Calculated properties

crystal, symmetry, theory, result
Zn3HgCd2Se6, P3m1, MACE-MPA-0+D3(BJ) (machine-learned potential), wavenumber of the lowest-lying optical phonon at the Brillouin zone centre (negative if imaginary) 17.10 cm-1
monoclinic stannous fluoride, -, DFT-r2SCAN, hole Fröhlich parameter α_h 5.60; average ħω_LO 38 meV